{"formula": "WAlSe₂S₂", "sg": "Cmmm", "xc": "HSE06", "calculated band gap [eV]": 0.00}
{"formula": "Mg₂ZrPd₂", "sg": "Cmmm", "xc": "r2SCAN", "absorption of a small sphere in water (400 to 700 nm) [μm²/μm³]": 23, "absorption of a small sphere in water (700 to 1350 nm) [μm²/μm³]": 4.5}
{"formula": "Ti₃PbN(010) surface", "sg": "Cmcm", "xc": "r2SCAN", "work function [eV]": 4.44}
{"formula": "TlF", "sg": "Pbcm", "xc": "r2SCAN+rVV10", "formation energy [eV per atom]": -1.89, "measured": "formation enthalpy -325 kJ/mol (298 K)"}
{"formula": "CsPuSeF2", "sg": "Cmcm", "xc": "r2SCAN+rVV10", "field gradient Vzz (Cs) [×10²¹ V/m²]": -4.75, "field gradient's asymmetry (Cs)": 0.78, "quadrupole coupling size (Cs) [MHz]": 0.394, "highest NQR line (Cs) [MHz]": 0.079, "field gradient Vzz (Se) [×10²¹ V/m²]": -3.98}
{"formula": "CsRb2Cd2Cl7", "sg": "I4/mmm", "xc": "r2SCAN+rVV10", "hole mass (in the ab plane) [m_e]": 1.3, "hole mass (along c) [m_e]": 22}
{"formula": "SrLaGaO4", "sg": "I4mm", "case": "O vacancy, site 4b at 0 0.5 0.15", "xc": "HSE06", "remark": "further charges may be stable", "transition level above valence band (+2/+1) [eV]": 3.22, "transition level below conduction band (+2/+1) [eV]": 1.56, "transition level above valence band (+1/0) [eV]": 3.31, "transition level below conduction band (+1/0) [eV]": 1.48}
{"formula": "ScInS₂", "sg": "R3m", "xc": "r2SCAN", "electronic permittivity": 10.0, "ionic permittivity": 64.5, "refractive index": 3.17, "birefringence": 0.119, "reflectance below the gap": 0.270, "electronic polarisability [Å³ per formula unit]": 16.3}
{"formula": "MgCr₂Ir₃", "sg": "P4/mmm", "xc": "r2SCAN", "quadrupole coupling size (Cr) [MHz]": 5.49, "highest NQR line (Cr) [MHz]": 2.75}
{"formula": "CaCrO₄(101) surface", "sg": "I4₁/amd", "case": "outermost layer O, subsurface Cr, O and 2 O", "xc": "r2SCAN", "calculated gap at face [eV]": 1.81}
{"formula": "SrLaCuSi₃", "sg": "Fmmm", "xc": "r2SCAN", "shear modulus [GPa]": 60.4, "Young's modulus [GPa]": 145, "Poisson ratio": 0.20, "density [g/cm³]": 4.71, "hydrostatic bulk modulus [GPa]": 78.4, "universal anisotropy index": 0.14}
{"formula": "Cu₃MgFe₂O₈", "sg": "R3̄m", "xc": "r2SCAN+U", "states at the Fermi level per eV per atom of its element (Cu 3d)": 0.53, "states at the Fermi level per eV per atom of its element (Fe 3d)": 0.039, "states at the Fermi level per eV per atom of its element (O 2p)": 0.20}